tetragonal CsRbCa2Sb2 (P4mm, No. 99) | r2SCAN+SOC | unit cell volume: 254.8 Å³ | number of atoms in the cell: 6 | volume per atom: 42.47 Å³
orthorhombic RbLiHgTe2 (Cmme, No. 67) | rev-vdW-DF2 | unit cell volume: 690.8 Å³ | number of formula units Z: 4
hercynite (iron(II) aluminate) | r2SCAN+U | unit cell volume: 542.1 Å³ | number of formula units Z: 8 | volume per atom: 9.680 Å³
Cs3Na3Bi2 (P3m1) | SG4 | unit cell volume: 349.8 Å³ | number of formula units Z: 1 | volume per atom: 43.72 Å³
monoclinic MoCrSi2 (P2_1, No. 4) | DFT-PBEsol | unit cell volume (Z = 2): 104.4 Å³ | volume per atom: 13.05 Å³
trigonal Li2ThCl6 (P-31m, No. 162) | DFT (r2SCAN) | unit cell volume (Z = 1): 218.7 Å³ | volume per atom: 24.30 Å³
monoclinic Mg4Ti7N12 (C2, No. 5) | DFT (r2SCAN) | unit cell volume (46 atoms): 461.8 Å³ | volume per atom: 10.04 Å³
tetragonal Ir3PtGa4 (P4/mmm, No. 123) | DFT-PBEsol | unit cell volume (8 atoms): 112.2 Å³
chalcopyrite AuInS2 | DFT (r2SCAN) | unit cell volume (16 atoms): 386.6 Å³ | volume per atom: 24.16 Å³
LaCuOS (P4/nmm) | vdW-DF-cx | unit cell volume (8 atoms): 130.7 Å³
zinc-blende SiSn | r2SCAN+SOC | unit cell volume: 218.9 Å³ | number of formula units Z: 4
rock-salt zirconium monocarbide | revPBE+D3 | unit cell volume (8 atoms): 101.0 Å³ | volume per atom: 12.63 Å³